At the r2SCAN+rVV10 level, I4/mcm Zr2Ni(101)/P-3m1 PtS2(0001) (remark: this method failed a lab check: work of separation) shows a separation work of 3.38 J m⁻².

According to r2SCAN+rVV10, F-43m BN(110) on R-3m GeSb2Te4(0001) has a separation work of 0.36 J m⁻², a minimum atom–atom distance between film and substrate of 3.24 Å and a potential step due to the interface dipole of 0.28 eV.

At the r2SCAN+rVV10 level, P63mc ZnO(10-10) on C2/m As2Te3(100) shows a separation work of 0.402 J m⁻², a minimum atom–atom distance between film and substrate of 2.65 Å and a potential step due to the interface dipole of 0.771 eV.

According to r2SCAN+rVV10, R-3m YOF(0001)/P21/c LaTaO4(011) has a separation work of 0.790 J m⁻², a minimum atom–atom distance between film and substrate of 2.10 Å and a potential step due to the interface dipole of -0.484 eV.

At the r2SCAN+rVV10 level, F-43m CdTe(110)/Ia-3 La2O3(110) shows a separation work of 0.42 J m⁻², a minimum atom–atom distance between film and substrate of 2.13 Å and a potential step due to the interface dipole of 1.29 eV.

At the r2SCAN+rVV10 level, P-3m1 Ge2Sb2Te5(0001)/F-43m ZnS(110) shows a separation work of 0.28 J m⁻², a minimum atom–atom distance between film and substrate of 3.13 Å and a potential step due to the interface dipole of -0.41 eV.

At the r2SCAN+rVV10 level, Pm-3m LaAlO3(110) on Pnma YFeO3(100) shows a separation work of 3.15 J m⁻², a minimum atom–atom distance between film and substrate of 1.86 Å and a potential step due to the interface dipole of -0.0103 eV.

According to r2SCAN+rVV10, R-3m Bi2Te3(0001) on P-421m BaTe3(100) has a separation work of 0.30 J m⁻², a minimum atom–atom distance between film and substrate of 3.38 Å and a potential step due to the interface dipole of -0.13 eV.

According to r2SCAN+rVV10, F-43m NbFeSb(110) on P63/mmc AgCoO2(10-10) has a separation work of 1.81 J m⁻², a minimum atom–atom distance between film and substrate of 1.86 Å and a potential step due to the interface dipole of -0.86 eV.

At the r2SCAN+rVV10 level, P4/nmm BaHBr(001) on F-43m BP(100) shows a separation work of 0.325 J m⁻², a minimum atom–atom distance between film and substrate of 3.48 Å and a potential step due to the interface dipole of 0.251 eV.

At the r2SCAN+rVV10 level, Pnma NiSi(011)/P4/mbm Ta3B2(100) shows a separation work of 5.28 J m⁻², a minimum atom–atom distance between film and substrate of 2.07 Å and a work function difference (NiSi minus Ta3B2) of 1.34 eV.

At the r2SCAN+rVV10 level, the MgTiO3(10−14)/Zn(0001) interface (remark: this method failed a lab check: a work of adhesion's change between two substrates) shows an ideal work of separation (W_sep) of 0.56 J m⁻², a work of adhesion (limited to the metal's work of cohesion) of 0.56 J m⁻² and a wetting angle θ of 92 degrees.